Simulation summary

| crystal | symmetry | functional | result |
|---|---|---|---|
| ferroelectric LiNbO3 | R3c | PET-OMAD-S (machine-learned potential) | unit-cell volume (hexagonal axes, 30 atoms) 315.5 Å³ |
| 1T-HfSe2 | P-3m1, no. 164 | PET-MAD-S 1.6+D3(BJ) (machine-learned potential) | unit-cell volume (3 atoms) 75.33 Å³ |